r²SCAN+rVV10 gives LaInGeS4 in P21 an elastic tensor component C46 of 0.3 GPa.
DD-r²SCANH gives neutral Si_Ge (6-fold site) in HfGe3Si2N8 in C2/m (28-atom cell) a theoretical largest eigenvalue gap in the neighborhood of the Fermi level of 2.450 eV and a theoretical HOMO-LUMO gap of 2.450 eV.
r²SCAN+U gives MnAsO4 in P21/c an occupation n_2p per O atom of 5.0 and an occupied O 2p band center relative to the valence band maximum of -3.27 eV.
G0W0@PBEsol gives Fe2CoNi in F-43m a PBEsol+G0W0 quasiparticle lifetime of electrons 2 eV above the Fermi level of 2.8 fs, a PBEsol+G₀W₀ inelastic mean free path (IMFP) of 2 eV electrons of 1.2 nm, a PBEsol+G₀W₀ inelastic mean free path (IMFP) of 5 eV electrons of 1.1 nm, a τh at 2 eV (G₀W₀, PBEsol starting point) of 2.3 fs, a PBEsol+G₀W₀ inelastic mean free path (IMFP) of 2 eV holes of 0.5 nm and a majority/minority spin ratio of the hot-electron mean free path at 2 eV from one-shot GW on top of PBEsol of 21.9.
r²SCAN+rVV10 predicts that Pmn21 WTe2(001) on I41/a HfGeO4(112) (remark: this method failed a lab check: work of separation) has a work of separation of 0.45 J m-2.
r²SCAN gives Zr4FeSe in Pnma a heat of formation of -0.50 eV atom⁻¹.
r²SCAN gives CrRu6Al5 in Cmmm an elastic tensor component C11 of 407 GPa, an elastic tensor component C12 of 140 GPa, an elastic tensor component C13 of 160 GPa, an elastic tensor component C22 of 404 GPa, an elastic tensor component C23 of 162 GPa and an elastic tensor component C33 of 382 GPa.
r²SCAN gives Hf6Zr3O in Cmc21 an occupation n_5d per Hf atom of 2.9, a centroid of the occupied Hf 5d PDOS (EF = 0) of -1.66 eV, an occupation n_4d per Zr atom of 3.0, a centroid of the occupied Zr 4d PDOS (EF = 0) of -1.67 eV, an occupation n_2p per O atom of 4.8 and a centroid of the occupied O 2p PDOS (EF = 0) of -7.40 eV.
r²SCAN gives TiMn2GaC2 in P63/mmc a cell volume per atom of 11.0 Å³ per atom.
r²SCAN predicts that Ni3SiH in R-3c has a density of 7.70 g/cc, an energy above the convex hull of competing phases of 46 meV per atom, a cohesive energy per atom of 4.50 eV atom⁻¹ and a density of states at the Fermi energy of 0.67 per eV per atom.
r²SCAN+U+rVV10 predicts that C14H28CoNa2O20 in P-1 has a bulk-to-shear modulus ratio of 2.18, a longitudinal sound velocity vL of 5.04 km/s, a transverse wave speed cT of 2.69 km/s, a mean acoustic wave velocity of 3.01 km/s, a TD of 437 K and a minimal lattice thermal conductivity (k_min) of 1.4 W/(m K).
r²SCAN+rVV10 predicts that ordered NaSn0.5Ge0.5P in P3m1 has a heat of formation of -0.36 eV atom⁻¹.